Simulation summary

crystal, space group, case, theory, remark, result
IGZO, "P2/m, monoclinic", "nearest-neighbor Li_Zn–V_O pair, alloy in an ordered configuration", DFT-HSE06, -, μ_spin(q = +1) 0 μ_B; μ_spin(q = -1) 0 μ_B
2H-MoS2, P63/mmc, O on S's site next to interstitial H, DFT-HSE06, -, μ_spin(q = +1) 0 μ_B; μ_spin(q = 0) 1 μ_B
4H-silicon carbide, -, nearest-neighbor Mg_Si–O_i pair, DFT-HSE06, -, μ_spin(q = +1) 1 μ_B; μ_spin(q = 0) 0 μ_B; μ_spin(q = -1) 1 μ_B; μ_spin(q = -2) 0 μ_B
HZO, "Pc, monoclinic", "nearest-neighbor La_Hf–Ta_Hf pair, alloy in an ordered configuration", DFT-HSE06, the host may rearrange around La_Hf–Ta_Hf(+2), μ_spin(q = +2) 2 μ_B
indium phosphide, -, nearest-neighbor C_P–Si_In pair, DFT-HSE06, -, μ_spin(q = 0) 0 μ_B
bixbyite indium oxide, -, nearest-neighbor Mg_In–W_In pair, DFT-HSE06, -, μ_spin(q = +2) 0 μ_B
ZnTe, F-43m, N on Te's site next to N on Te's site, DFT-HSE06, -, μ_spin(q = -2) 0 μ_B
m-hafnium oxide, -, nearest-neighbor Ti_Hf–O_i pair, DFT-HSE06, -, μ_spin(q = +2) 0 μ_B; μ_spin(q = +1) 1 μ_B; μ_spin(q = 0) 0 μ_B; μ_spin(q = -2) 0 μ_B; μ_spin(q = -3) 1 μ_B; μ_spin(q = -4) 2 μ_B
zinc-blende GaAs, F-43m, Sn on Ga's site next to interstitial H, DFT-HSE06, -, μ_spin(q = +2) 0 μ_B; μ_spin(q = 0) 0 μ_B
zinc-blende ZnS, -, H_i, DFT-HSE06, -, μ_spin(q = +1) 0 μ_B; μ_spin(q = -1) 0 μ_B
cubic BAs, F-43m, interstitial H next to interstitial H, DFT-HSE06, -, μ_spin(q = 0) 0 μ_B
rhombohedral lanthanum aluminate, "R-3c, rhombohedral", V_Al, DFT-HSE06, the host may rearrange around v_Al(+2); a lower state of v_Al(+2) may be missing; another spin is within 0.1 eV, μ_spin(q = +2) 3 μ_B